First-principles data

crystal, space group, theory, absorption of a small sphere in water (400 to 700 nm) [μm²/μm³], absorption of a small sphere in water (700 to 1350 nm) [μm²/μm³]
Ag2Sc3Y, "Pmc2_1, No. 26", r2SCAN meta-GGA, 22, 6.0
ScFe4Zn, F-43m, r2SCAN meta-GGA, 17, 4.2
Zn2HfGe2, "Cmcm, No. 63", r2SCAN meta-GGA, 9.6, 3.4
Ga2Ir2Ca, "P4/nmm, No. 129", r2SCAN meta-GGA, 16, 5.1
NbGe, Cmcm, r2SCAN meta-GGA, 11, 4.6
Ir2Ni5V2, "P-1, No. 2", r2SCAN meta-GGA, 7.9, 3.0
GaSc3O, "P6_3/mmc, No. 194", r2SCAN meta-GGA, 18, 6.4
Sn4Pd2Ni, "R-3m, No. 166", r2SCAN meta-GGA, 13, 4.8
InYb2, "Pnma, No. 62", r2SCAN meta-GGA, 23, 5.7
Pd4YSi2, "P4_2/mnm, No. 136", r2SCAN meta-GGA, 23, 5.1
Sc5AgGa4, P4/mmm, r2SCAN meta-GGA, 15, 3.8
CuCoSc2, "P4/mmm, No. 123", r2SCAN meta-GGA, 19, 9.1
Rh5Cr2Mo, "I4/mmm, No. 139", r2SCAN meta-GGA, 9.2, 2.3
GaNi4La2Sb3, "P-4m2, No. 115", r2SCAN meta-GGA, 17, 8.8
Pd2Hf2Ge, "P4/mbm, No. 127", r2SCAN meta-GGA, 12, 3.3
Ga2RhRu, "Fm-3m, No. 225", r2SCAN meta-GGA, 16, 10
Bi3Sn3Zr10, "P-62m, No. 189", r2SCAN meta-GGA, 15, 5.2
PdNi4Y2As3, "P-4m2, No. 115", r2SCAN meta-GGA, 19, 6.3
SrPd4Sn12, Im-3, r2SCAN meta-GGA, 13, 3.7
Chevrel phase Mo6HoSe8, -, r2SCAN meta-GGA, 6.9, 1.4
AgCuSc4, "F-43m, No. 216", r2SCAN meta-GGA, 21, 5.3
CaAu6Al4, P-6m2, r2SCAN meta-GGA, 18, 3.2